Calculated properties

We ran r²SCAN+rVV10 shifted to the HSE06 gap on KCdGeAs2 (P-1) and found that its refractive index at long wavelengths is 3.10, its electronic permittivity is 9.58, its refractive index at 589 nm is 3.90, its birefringence at long wavelengths is 0.320, its birefringence at 589 nm is 0.829 and its onset of direct absorption at 1 per μm is 1.61 eV. When Sc2WRu5Si2 (P4/mbm) is calculated with r²SCAN, the states at Fermi level with spin-orbit coupling is 0.10 per eV per atom and the cohesive energy with spin-orbit coupling is 6.19 eV/atom.